With DFT-r2SCAN, we obtain for tetragonal LiAgAl2 intermetallic [P4/mmm, no. 123] a resistivity times mean free path, ρλ (in the basal plane) of 11.30 10⁻¹⁶ Ω m² and a resistivity times mean free path, ρλ (along c) of 17.78 10⁻¹⁶ Ω m². Calculations on trigonal Cd2Os(CN)6 [P-31m, no. 162] with DFT-r2SCAN yield a hole mass (in the ab plane) of 1.6 m_e and a hole mass (along c) of 1.1 m_e. Calculations on orthorhombic Ba2Pd3 intermetallic [Immm, no. 71] with DFT-PBEsol yield a volume of 24.3 Å³ per atom. Calculations on tetragonal lithium strontium vanadium oxide (LiSrVO4) [I-4, no. 82] with DFT-r2SCAN yield a density of 3.63 g/cm³, an energy above competing phases of 37 meV/atom and a cohesive energy of 5.64 eV/atom. With DFT-r2SCAN, we obtain for monoclinic K3PO3S [P2_1/m, no. 11] a formation energy of -2.12 eV per atom. Calculations on hexagonal strontium nickel antimonide (SrNiSb) [P-6m2, no. 187] with r2SCAN+rVV10 yield a states at Fermi level with spin-orbit coupling of 0.68 per eV per atom. Calculations on cubic manganese carbide (Mn23C6) [Fm-3m, no. 225] with DFT-r2SCAN yield a calculated band gap of 0.00 eV. With DFT-r2SCAN, we obtain for orthorhombic strontium titanium hydride (SrTiH5) [Pnma, no. 62] an electron density of states mass of 10 m_e, an effective density of conduction states at 300 K of 8.3e+20 per cm³, a distance to the next conduction band of its spin of 0.00 eV, a hole mass of 2.5 m_e, a hole density of states mass of 5.4 m_e and an effective density of valence states at 300 K of 3.1e+20 per cm³. With PET-OMAD-S (machine-learned potential), we obtain for rhombohedral InAl5N4As2 [R3, no. 146] (+1.6% biaxial strain parallel to (0001)) an energy relative to the unstrained cell of 5.550 meV/atom and a mean in-plane stress, positive in tension of 3.562 GPa. Calculations on tetragonal Mg5InAl2 intermetallic [I4/mcm, no. 140] with DFT-r2SCAN yield a nearest neighbours (Al–Al) of 2.61 Å, a nearest neighbours (Mg–Al) of 2.84 Å and a nearest neighbours (Mg–In) of 3.01 Å. Calculations on orthorhombic gallium oxide (GaO) [Immm, no. 71] with DFT-PBEsol yield a bulk modulus of 105 GPa. With DFT-r2SCAN, we obtain for tetragonal TiNiPd2 intermetallic [P4/mmm, no. 123] a quadrupole coupling size (Ni) of 16.5 MHz, a highest NQR line (Ni) of 8.24 MHz, a field gradient Vzz (Pd) of -7.76 ×10²¹ V/m², a field gradient's asymmetry (Pd) of 0.34, a quadrupole coupling size (Pd) of 124 MHz and a highest NQR line (Pd) of 36.4 MHz. With r2SCAN+rVV10, we obtain for Ni2Si (001) covered by Mg (10-11), coincidence cell 4 a work of separation of 3.12 J/m², a shortest distance across of 2.55 Å and a contact potential of -0.855 eV. With M05, we obtain for orthorhombic BaSiO3 [P2_12_12_1, no. 19] a calculated smallest direct gap of 7.694 eV. Calculations on orthorhombic magnesium rhodium antimonide (MgRhSb) [Pnma, no. 62] with DFT-r2SCAN yield a states at Fermi level with spin-orbit coupling of 0.54 per eV per atom. With DFT-r2SCAN, we obtain for orthorhombic strontium silver zirconium fluoride (SrAg2ZrF8) [Pmmm, no. 47] an electron effective mass of 0.65 electron masses. With DFT-r2SCAN, we obtain for triclinic Nd2As4O9 [P-1, no. 2] an electrons per atom (filled shells, Nd 5d) of 1.1, a band centre from the valence band top (filled shells, Nd 5d) of -3.38 eV, an electrons per atom (filled shells, As 4s) of 1.3, a band centre from the valence band top (filled shells, As 4s) of -6.95 eV, an electrons per atom (filled shells, As 4p) of 1.8 and a band centre from the valence band top (filled shells, As 4p) of -3.75 eV. Calculations on monoclinic Ba4SiGeTe8 [Pm, no. 6] with DFT-PBEsol (remark: doubtful: two programs disagree under PBEsol) yield an electron effective mass of 0.57 electron masses. With DFT-r2SCAN, we obtain for Bi2TeO6 [P21/c] (at 600 K) a cubic forces at classical thermal displacements percent of harmonic of 19, a four phonon percent of heat carrying phonons scattering of 17 and a tunnelling percent of conductivity of 22. With r2SCAN with HSE06 band edges, we obtain for the Rh/InAlAs2 (110) contact (remark: this method failed a lab check: a barrier's change between two contacts on one III–V crystal; this method failed a lab check: a barrier's change between two nitrides or other such compounds on Si or Ge) an electron barrier of 0.654 eV and a hole barrier of 0.707 eV. Calculations on Ag4Au3In [C2/m] with DFT-r2SCAN yield a field gradient Vzz (In) of -2.22 ×10²¹ V/m², a field gradient's asymmetry (In) of 0.63, a quadrupole coupling size (In) of 41.5 MHz and a highest NQR line (In) of 6.68 MHz. With DFT-r2SCAN, we obtain for tetragonal magnesium vanadium rhodium boride (Mg2VRh5B2) [P4/mbm, no. 127] a bulk modulus of 207 GPa. With DFT-r2SCAN, we obtain for TiPdCuAu [I-4m2] a bulk modulus of 171 GPa. Calculations on PbPd(IO3)4 [P1] with DFT-r2SCAN yield an elastic constant (C45) of 1.7 GPa, an elastic constant (C46) of 0.9 GPa and an elastic constant (C56) of -1.0 GPa. Calculations on trigonal WVSi2C4 [P3m1, no. 156] with OFR2 (remark: doubtful: it includes the strain energy of another functional's geometry) yield a formation energy of 0.06 eV per atom. With DFT-r2SCAN, we obtain for orthorhombic YCo3 intermetallic [Cmcm, no. 63] a magnetic moment of 1.05 μB per atom. As measured, YCo3 (phase not stated) has a saturation moment per atom of 0.38 μB (4.2 K, crystalline compound). With DFT-r2SCAN, we obtain for monoclinic La8PtAu2 intermetallic [C2/m, no. 12] an elastic constant (C44) of 22.3 GPa, an elastic constant (C55) of 13.5 GPa, an elastic constant (C66) of 20.3 GPa, an elastic constant (C15) of 1.3 GPa, an elastic constant (C25) of 0.7 GPa and an elastic constant (C35) of -6.1 GPa. Calculations on monoclinic titanium vanadium molybdenum telluride (TiVMoTe6) [Cm, no. 8] with BEEF-vdW yield a formation energy of -0.35 eV per atom. With r2SCAN+rVV10, we obtain for SrCa4Se5 [C2/m] (at 600 K) a lattice thermal conductivity (a) of 4.1 W/(m K), a lattice thermal conductivity (b) of 4.8 W/(m K) and a lattice thermal conductivity (c) of 4.1 W/(m K). Calculations on holes in LaInTeO6 [P312] with HSE06 + spin-orbit coupling yield a highest power factor over relaxation time (300 K) of 19 ×10¹⁰ W/(m K² s), a highest power factor over relaxation time (600 K) of 23 ×10¹⁰ W/(m K² s) and a highest power factor over relaxation time (900 K) of 22 ×10¹⁰ W/(m K² s). With DFT-HSE06, we obtain for a (013) slab of orthorhombic Ba4TeSe2S [Imma, no. 74] (outermost layer a half-occupied layer of Ba, subsurface Te2SeS, from the bulk band edges) a surface ionization energy of 4.29 eV. With the Bethe-Salpeter equation (on r2SCAN's bands), we obtain for orthorhombic rubidium silver vanadium selenide (Rb2AgVSe4) [Ibam, no. 72] a binding energy of the lowest singlet exciton by the Bethe-Salpeter equation of 0.682 eV, a separation of the lowest singlet from the first that isn't dark of 297 meV and a height of the lowest singlet exciton above the lowest triplet of 133.5 meV.